Simulation summary

- ThY<sub>2</sub>GeON<sub>4</sub> in I4/mcm, #140, (100) face: DFT (r2SCAN) surface energy 1.7 J/m2
- YCd2NpO6 in R3: r2SCAN+U magnetic moment 0.2 μB/atom
- RhMn<sub>2</sub>Sr<sub>3</sub>O<sub>9</sub> in P-3m1, #164: r2SCAN+U field gradient Vzz (Mn) -0.05 ×10²¹ V/m², field gradient's asymmetry (Mn) 0.00, quadrupole coupling size (Mn) 0.373 MHz, highest NQR line (Mn) 0.112 MHz, field gradient Vzz (Rh) 0.94 ×10²¹ V/m², field gradient's asymmetry (Rh) 0.00
- Sn2WMoSe8 in P3m1: PBEsol+DMFT largest lasting moment of a d shell in the paramagnet 0.051 μB, largest instantaneous moment of a d shell 1.796 μB, mass enhancement of the quasiparticles 1.005
- Ag<sub>4</sub>La<sub>3</sub>Ca in P4/mmm, #123: DFT (r2SCAN) absorption of a small sphere in water (400 to 700 nm) 30 μm²/μm³, absorption of a small sphere in water (700 to 1350 nm) 7.9 μm²/μm³
- ScSrSi<sub>4</sub>N<sub>7</sub> in P6<sub>3</sub>mc, #186, p-type carriers: r2SCAN with spin–orbit coupling highest power factor over relaxation time (300 K) 21 ×10¹⁰ W/(m K² s), highest power factor over relaxation time (600 K) 31 ×10¹⁰ W/(m K² s), highest power factor over relaxation time (900 K) 39 ×10¹⁰ W/(m K² s)
- Zn<sub>2</sub>CdRbKSe<sub>4</sub> in Cm, #8: DFT (PBEsol) volume 26 Å³/atom
- CoTi<sub>2</sub>O<sub>10</sub>P<sub>2</sub> in P2<sub>1</sub>/c, #14, at 300 K: r2SCAN+U lattice thermal conductivity (a) 5.1 W/(m K), lattice thermal conductivity (b) 4.2 W/(m K), lattice thermal conductivity (c) 4.5 W/(m K)
- Sn<sub>2</sub>PO<sub>4</sub>Cl in Ama2, #40: DFT (r2SCAN) (remark: has imaginary modes) most imaginary phonon frequency -62 cm-1, highest phonon frequency 1117 cm-1, highest longitudinal phonon frequency at gamma 1117 cm-1
- Rb2KCo2F7 in Imm2: hybrid DFT (HSE06) sizes of the largest moments within atomic spheres (Co) 2.64 μB
- WNiYNaO<sub>6</sub> in P2<sub>1</sub>, #4: r2SCAN+U shifted to the HSE06 gap refractive index at long wavelengths 2.11, electronic permittivity 4.44, refractive index at 589 nm 2.17, birefringence at long wavelengths 0.052, birefringence at 589 nm 0.062, Abbe number 25
- dehydroxylated pyrophyllite (Al<sub>2</sub>Si<sub>4</sub>O<sub>11</sub>): r2SCAN+rVV10 elastic constant (C44) 26.9 GPa, elastic constant (C55) 12.8 GPa, elastic constant (C66) 69.3 GPa, elastic constant (C14) -3.4 GPa, elastic constant (C15) 5.9 GPa, elastic constant (C16) -4.0 GPa
- Cs<sub>3</sub>BS<sub>3</sub> in P2<sub>1</sub>/c, #14: r2SCAN and r2SCAN+rVV10 highest polar longitudinal frequency 824 cm-1
- a-Y<sub>2</sub>O<sub>3</sub>, H at the O position, mean over sites: hybrid DFT (HSE06) (remark: this method failed its lab check; a learned potential made the glass) transition level above valence band (+1/0) 4.53 eV, transition level below conduction band (+1/0) 0.66 eV, transition level above valence band (0/-1) 4.74 eV, transition level below conduction band (0/-1) 0.46 eV
- 2H-TaSe2 in P63/mmc, -1.6% uniaxial strain along [1-100]: HSE06+D3(BJ) (remark: without LO-TO splitting) highest zone-center phonon 288 cm-1
- Y3GaN in Pm-3m: DFT (r2SCAN) volume 21 Å³/atom